Computed values

r²SCAN gives YAuSi2 in Cmcm a DOS at E_F with SOC of 0.25 per eV per atom. rev-vdW-DF2 predicts that orthorhombic IrSbSe in #31 (remark: doubtful: it includes the strain energy of another functional's geometry) has an enthalpy of formation of -0.41 eV/atom. r²SCAN predicts that hexagonal Ti6FeSn2 in #189 has a number of electrons in occupied 5p states per Sn atom of 3.2 and a band center ε_5p − E_F of occupied Sn states of -3.01 eV. r²SCAN+rVV10 predicts that BaSrAs2 in P-62m (at 300 K) has a phonon thermal conductivity of 3.1 W m-1 K-1, a lattice thermal conductivity κ_l in the absence of isotopic disorder of 3.1 W m-1 K-1, a lattice thermal conductivity κ_L for 100 nm grains of 2.2 W m-1 K-1, a lattice thermal diffusivity of 2.5 mm²/s, a C_V per unit volume of 1.21 MJ/(m³ K) and a heat-capacity-weighted phonon–phonon linewidth in per cent of frequency of 1.6.